Computed values

Formula  Space group  Case  Method  Remark  Result
cubic strontium stannate  Pm-3m, No. 221  free carriers (electrons)  HSE06 + spin-orbit coupling  -  Seebeck coefficient at 600 K (doping 1e+18 per cm³) -395 μV/K; Seebeck coefficient at 600 K (doping 1e+19 per cm³) -206 μV/K; Seebeck coefficient at 600 K (doping 1e+20 per cm³) -65 μV/K
monoclinic magnesium tetrafluoroborate (Mg(BF4)2)  C2/m, No. 12  holes in the valence band  r2SCAN + spin-orbit coupling  The holes are so heavy that they may hop rather than move in bands, which the calculation assumes  Seebeck coefficient at 600 K (doping 1e+18 per cm³) 865 μV/K; Seebeck coefficient at 600 K (doping 1e+19 per cm³) 667 μV/K; Seebeck coefficient at 600 K (doping 1e+20 per cm³) 469 μV/K; Seebeck coefficient at 600 K (doping 1e+21 per cm³) 272 μV/K
cubic ScRh3C  Pm-3m, No. 221  holes in the valence band  HSE06 + spin-orbit coupling  -  Seebeck coefficient at 600 K (doping 1e+18 per cm³) 39 μV/K; Seebeck coefficient at 600 K (doping 1e+19 per cm³) 45 μV/K; Seebeck coefficient at 600 K (doping 1e+20 per cm³) 97 μV/K; Seebeck coefficient at 600 K (doping 1e+21 per cm³) 99 μV/K
Y2WO6  P2/c  holes  r2SCAN + spin-orbit coupling  The holes are so heavy that they may hop rather than move in bands, which the calculation assumes  Seebeck coefficient at 600 K (doping 1e+18 per cm³) 810 μV/K; Seebeck coefficient at 600 K (doping 1e+19 per cm³) 612 μV/K; Seebeck coefficient at 600 K (doping 1e+20 per cm³) 414 μV/K; Seebeck coefficient at 600 K (doping 1e+21 per cm³) 220 μV/K
CsCuZrSe3  Cmcm  holes  HSE06 + spin-orbit coupling  -  Seebeck coefficient at 600 K (doping 1e+18 per cm³) 531 μV/K; Seebeck coefficient at 600 K (doping 1e+19 per cm³) 335 μV/K; Seebeck coefficient at 600 K (doping 1e+20 per cm³) 151 μV/K; Seebeck coefficient at 600 K (doping 1e+21 per cm³) 47 μV/K
monoclinic YAgSeS  P21, No. 4  holes in the valence band  HSE06 + spin-orbit coupling  -  Seebeck coefficient at 600 K (doping 1e+18 per cm³) 506 μV/K; Seebeck coefficient at 600 K (doping 1e+19 per cm³) 310 μV/K; Seebeck coefficient at 600 K (doping 1e+20 per cm³) 137 μV/K; Seebeck coefficient at 600 K (doping 1e+21 per cm³) 64 μV/K
cubic Sn3As4  P-43m, No. 215  free carriers (electrons)  r2SCAN + spin-orbit coupling  The undoped crystal's own electrons and holes change the coefficient by 10 μV/K or more up to 10¹⁸ per cm³ at 900 K, and the second set's often at heavier doping and lower temperature too. Those values hang on the gap, and on giving electrons and holes the same relaxation time. r2SCAN usually makes a gap too narrow. HSE06 gives these bands a gap of 1.09 eV  Seebeck coefficient at 600 K (doping 1e+18 per cm³) -536 μV/K; Seebeck coefficient at 600 K (doping 1e+19 per cm³) -342 μV/K; Seebeck coefficient at 600 K (doping 1e+20 per cm³) -170 μV/K; Seebeck coefficient at 600 K (doping 1e+21 per cm³) -70 μV/K
tetragonal DyAgTe2  P-421m, No. 113  holes in the valence band  r2SCAN + spin-orbit coupling  The undoped crystal's own electrons and holes change the coefficient by 10 μV/K or more up to 10¹⁸ per cm³ at 900 K, and the second set's often at heavier doping and lower temperature too. Those values hang on the gap, and on giving electrons and holes the same relaxation time. r2SCAN usually makes a gap too narrow. In the DFT code and without spin-orbit coupling, HSE06 gives these bands a gap of 1.42 eV  Seebeck coefficient at 600 K (doping 1e+18 per cm³) 542 μV/K; Seebeck coefficient at 600 K (doping 1e+19 per cm³) 348 μV/K; Seebeck coefficient at 600 K (doping 1e+20 per cm³) 180 μV/K; Seebeck coefficient at 600 K (doping 1e+21 per cm³) 76 μV/K
tetragonal tungsten(VI) oxytetrachloride (WOCl4)  I4, No. 79  free carriers (electrons)  HSE06 + spin-orbit coupling  -  Seebeck coefficient at 600 K (doping 1e+18 per cm³) -719 μV/K; Seebeck coefficient at 600 K (doping 1e+19 per cm³) -520 μV/K; Seebeck coefficient at 600 K (doping 1e+20 per cm³) -324 μV/K; Seebeck coefficient at 600 K (doping 1e+21 per cm³) -141 μV/K
trigonal BiAlAsO6  P-31c, No. 163  holes in the valence band  r2SCAN + spin-orbit coupling  The undoped crystal's own electrons and holes change the coefficient by 10 μV/K or more up to 10²¹ per cm³ at 300 K, up to 10²¹ at 600 K and up to 10²¹ at 900 K, and the second set's often at heavier doping and lower temperature too. Those values hang on the overlap, and on giving electrons and holes the same relaxation time. r2SCAN can close a real gap. HSE06 gives these bands no gap  Seebeck coefficient at 600 K (doping 1e+18 per cm³) 6 μV/K; Seebeck coefficient at 600 K (doping 1e+19 per cm³) 7 μV/K; Seebeck coefficient at 600 K (doping 1e+20 per cm³) 8 μV/K; Seebeck coefficient at 600 K (doping 1e+21 per cm³) 20 μV/K
tetragonal Sr4PtTi3O12  P4/m, No. 83  holes in the valence band  r2SCAN + spin-orbit coupling  The undoped crystal's own electrons and holes change the coefficient by 10 μV/K or more up to 10¹⁸ per cm³ at 900 K, and the second set's often at heavier doping and lower temperature too. Those values hang on the gap, and on giving electrons and holes the same relaxation time. r2SCAN usually makes a gap too narrow. HSE06 gives these bands a gap of 2.66 eV  Seebeck coefficient at 600 K (doping 1e+18 per cm³) 720 μV/K; Seebeck coefficient at 600 K (doping 1e+19 per cm³) 522 μV/K; Seebeck coefficient at 600 K (doping 1e+20 per cm³) 324 μV/K; Seebeck coefficient at 600 K (doping 1e+21 per cm³) 124 μV/K
Ag2CdI4  I-42m  electrons  HSE06 + spin-orbit coupling  -  Seebeck coefficient at 600 K (doping 1e+18 per cm³) -416 μV/K; Seebeck coefficient at 600 K (doping 1e+19 per cm³) -225 μV/K; Seebeck coefficient at 600 K (doping 1e+20 per cm³) -78 μV/K
rhombohedral RbNdTe2  R-3m, No. 166  free carriers (electrons)  HSE  -  Seebeck coefficient at 600 K (doping 1e+18 per cm³) -617 μV/K; Seebeck coefficient at 600 K (doping 1e+19 per cm³) -420 μV/K; Seebeck coefficient at 600 K (doping 1e+20 per cm³) -229 μV/K; Seebeck coefficient at 600 K (doping 1e+21 per cm³) -82 μV/K
monoclinic gallium tantalate (GaTaO4)  C2/m, No. 12  holes in the valence band  r2SCAN + spin-orbit coupling  The holes are so heavy that they may hop rather than move in bands, which the calculation assumes  Seebeck coefficient at 600 K (doping 1e+18 per cm³) 861 μV/K; Seebeck coefficient at 600 K (doping 1e+19 per cm³) 663 μV/K; Seebeck coefficient at 600 K (doping 1e+20 per cm³) 465 μV/K; Seebeck coefficient at 600 K (doping 1e+21 per cm³) 266 μV/K
monoclinic Zn2Al2S5  P21, No. 4  free carriers (electrons)  HSE06 + spin-orbit coupling  -  Seebeck coefficient at 600 K (doping 1e+18 per cm³) -431 μV/K; Seebeck coefficient at 600 K (doping 1e+19 per cm³) -242 μV/K; Seebeck coefficient at 600 K (doping 1e+20 per cm³) -125 μV/K
orthorhombic GaBF4  Pnma, No. 62  free carriers (electrons)  HSE06 + spin-orbit coupling  -  Seebeck coefficient at 600 K (doping 1e+18 per cm³) -631 μV/K; Seebeck coefficient at 600 K (doping 1e+19 per cm³) -433 μV/K; Seebeck coefficient at 600 K (doping 1e+20 per cm³) -242 μV/K; Seebeck coefficient at 600 K (doping 1e+21 per cm³) -96 μV/K
triclinic Hf3TiO8  P-1, No. 2  free carriers (electrons)  HSE06 + spin-orbit coupling  The electrons are so heavy that they may hop rather than move in bands, which the calculation assumes  Seebeck coefficient at 600 K (doping 1e+18 per cm³) -815 μV/K; Seebeck coefficient at 600 K (doping 1e+19 per cm³) -617 μV/K; Seebeck coefficient at 600 K (doping 1e+20 per cm³) -418 μV/K; Seebeck coefficient at 600 K (doping 1e+21 per cm³) -218 μV/K
tetragonal SmCuP2  I4/mmm, No. 139  holes in the valence band  r2SCAN + spin-orbit coupling  The undoped crystal's own electrons and holes change the coefficient by 10 μV/K or more up to 10²¹ per cm³ at 300 K, up to 10²¹ at 600 K and up to 10²¹ at 900 K, and the second set's often at heavier doping and lower temperature too. Those values, of which some even have their sign reversed, hang on the overlap, and on giving electrons and holes the same relaxation time. r2SCAN can close a real gap. In the DFT code and without spin-orbit coupling, HSE06 gives these bands no gap  Seebeck coefficient at 600 K (doping 1e+18 per cm³) -5 μV/K; Seebeck coefficient at 600 K (doping 1e+19 per cm³) -5 μV/K; Seebeck coefficient at 600 K (doping 1e+20 per cm³) -6 μV/K; Seebeck coefficient at 600 K (doping 1e+21 per cm³) -17 μV/K
cubic Pt2Sc2O7  Fd-3m, No. 227  holes in the valence band  r2SCAN + spin-orbit coupling  -  Seebeck coefficient at 600 K (doping 1e+18 per cm³) 811 μV/K; Seebeck coefficient at 600 K (doping 1e+19 per cm³) 613 μV/K; Seebeck coefficient at 600 K (doping 1e+20 per cm³) 414 μV/K; Seebeck coefficient at 600 K (doping 1e+21 per cm³) 216 μV/K
triclinic C5H5N2NaO4  P-1, No. 2  free carriers (electrons)  r2SCAN + spin-orbit coupling  The electrons are so heavy that they may hop rather than move in bands, which the calculation assumes  Seebeck coefficient at 600 K (doping 1e+18 per cm³) -778 μV/K; Seebeck coefficient at 600 K (doping 1e+19 per cm³) -580 μV/K; Seebeck coefficient at 600 K (doping 1e+20 per cm³) -381 μV/K; Seebeck coefficient at 600 K (doping 1e+21 per cm³) -179 μV/K
monoclinic lithium hydrogen tartrate (C4H5LiO6)  P21, No. 4  holes in the valence band  HSE06 + spin-orbit coupling  The holes are so heavy that they may hop rather than move in bands, which the calculation assumes  Seebeck coefficient at 600 K (doping 1e+18 per cm³) 824 μV/K; Seebeck coefficient at 600 K (doping 1e+19 per cm³) 626 μV/K; Seebeck coefficient at 600 K (doping 1e+20 per cm³) 427 μV/K; Seebeck coefficient at 600 K (doping 1e+21 per cm³) 225 μV/K
orthorhombic Sr2LaTa3O11  Immm, No. 71  holes in the valence band  r2SCAN + spin-orbit coupling  -  Seebeck coefficient at 600 K (doping 1e+18 per cm³) 732 μV/K; Seebeck coefficient at 600 K (doping 1e+19 per cm³) 534 μV/K; Seebeck coefficient at 600 K (doping 1e+20 per cm³) 337 μV/K; Seebeck coefficient at 600 K (doping 1e+21 per cm³) 155 μV/K
orthorhombic SrCaZnSb2  Cmc21, No. 36  holes in the valence band  r2SCAN + spin-orbit coupling  The undoped crystal's own electrons and holes change the coefficient by 10 μV/K or more up to 10¹⁹ per cm³ at 600 K and up to 10¹⁹ at 900 K, and the second set's often at heavier doping and lower temperature too. Those values, of which some even have their sign reversed, hang on the gap, and on giving electrons and holes the same relaxation time. r2SCAN usually makes a gap too narrow. HSE06 gives these bands a gap of 0.42 eV  Seebeck coefficient at 600 K (doping 1e+18 per cm³) 91 μV/K; Seebeck coefficient at 600 K (doping 1e+19 per cm³) 255 μV/K; Seebeck coefficient at 600 K (doping 1e+20 per cm³) 122 μV/K
tetragonal SrAg2O2  I41/amd, No. 141  free carriers (electrons)  HSE06 + spin-orbit coupling  -  Seebeck coefficient at 600 K (doping 1e+18 per cm³) -589 μV/K; Seebeck coefficient at 600 K (doping 1e+19 per cm³) -391 μV/K; Seebeck coefficient at 600 K (doping 1e+20 per cm³) -199 μV/K; Seebeck coefficient at 600 K (doping 1e+21 per cm³) -59 μV/K
monoclinic scandium oxyfluoride  P21/c, No. 14  holes in the valence band  r2SCAN + spin-orbit coupling  -  Seebeck coefficient at 600 K (doping 1e+18 per cm³) 832 μV/K; Seebeck coefficient at 600 K (doping 1e+19 per cm³) 633 μV/K; Seebeck coefficient at 600 K (doping 1e+20 per cm³) 435 μV/K; Seebeck coefficient at 600 K (doping 1e+21 per cm³) 240 μV/K
HgO  P3221  electrons  HSE06 + spin-orbit coupling  -  Seebeck coefficient at 600 K (doping 1e+18 per cm³) -620 μV/K; Seebeck coefficient at 600 K (doping 1e+19 per cm³) -422 μV/K; Seebeck coefficient at 600 K (doping 1e+20 per cm³) -224 μV/K; Seebeck coefficient at 600 K (doping 1e+21 per cm³) -56 μV/K
rhombohedral Cu3VSeS3  R3m, No. 160  free carriers (electrons)  HSE06 + spin-orbit coupling  -  Seebeck coefficient at 600 K (doping 1e+18 per cm³) -774 μV/K; Seebeck coefficient at 600 K (doping 1e+19 per cm³) -575 μV/K; Seebeck coefficient at 600 K (doping 1e+20 per cm³) -378 μV/K; Seebeck coefficient at 600 K (doping 1e+21 per cm³) -190 μV/K
monoclinic AgTiO(AsO4)  C2/c, No. 15  holes in the valence band  HSE06 + spin-orbit coupling  The holes are so heavy that they may hop rather than move in bands, which the calculation assumes  Seebeck coefficient at 600 K (doping 1e+18 per cm³) 792 μV/K; Seebeck coefficient at 600 K (doping 1e+19 per cm³) 594 μV/K; Seebeck coefficient at 600 K (doping 1e+20 per cm³) 395 μV/K; Seebeck coefficient at 600 K (doping 1e+21 per cm³) 194 μV/K
AcBr3  P63/m  electrons  r2SCAN + spin-orbit coupling  -  Seebeck coefficient at 600 K (doping 1e+18 per cm³) -550 μV/K; Seebeck coefficient at 600 K (doping 1e+19 per cm³) -353 μV/K; Seebeck coefficient at 600 K (doping 1e+20 per cm³) -169 μV/K; Seebeck coefficient at 600 K (doping 1e+21 per cm³) -52 μV/K
monoclinic Cu2HgGeSeS3  Cm, No. 8  free carriers (electrons)  HSE06 + spin-orbit coupling  -  Seebeck coefficient at 600 K (doping 1e+18 per cm³) -329 μV/K; Seebeck coefficient at 600 K (doping 1e+19 per cm³) -152 μV/K; Seebeck coefficient at 600 K (doping 1e+20 per cm³) -61 μV/K
tetragonal AgCuGa2Se4  I-4, No. 82  free carriers (electrons)  r2SCAN + spin-orbit coupling  The undoped crystal's own electrons and holes change the coefficient by 10 μV/K or more up to 10¹⁸ per cm³ at 900 K, and the second set's often at heavier doping and lower temperature too. Those values hang on the gap, and on giving electrons and holes the same relaxation time. r2SCAN usually makes a gap too narrow. HSE06 gives these bands a gap of 1.28 eV  Seebeck coefficient at 600 K (doping 1e+18 per cm³) -280 μV/K; Seebeck coefficient at 600 K (doping 1e+19 per cm³) -119 μV/K
orthorhombic zirconium diarsenide (ZrAs2)  Pnma, No. 62  holes in the valence band  r2SCAN + spin-orbit coupling  The undoped crystal's own electrons and holes change the coefficient by 10 μV/K or more up to 10²⁰ per cm³ at 300 K, up to 10²¹ at 600 K and up to 10²¹ at 900 K, and the second set's often at heavier doping and lower temperature too. Those values, of which some even have their sign reversed, hang on the overlap, and on giving electrons and holes the same relaxation time. r2SCAN can close a real gap. HSE06 gives these bands no gap  Seebeck coefficient at 600 K (doping 1e+18 per cm³) -15 μV/K; Seebeck coefficient at 600 K (doping 1e+19 per cm³) -15 μV/K; Seebeck coefficient at 600 K (doping 1e+20 per cm³) -11 μV/K; Seebeck coefficient at 600 K (doping 1e+21 per cm³) 29 μV/K